Simulation summary

Crystal & Symmetry & System & Theory & Np isomer shift δ (vs. NpAl$_2$) [mm/s] \\
\hline
monoclinic Tl$_3$NpSn$_2$S$_6$ & #12 & 237Np Mössbauer spectrum & r²SCAN+rVV10 & -6 \\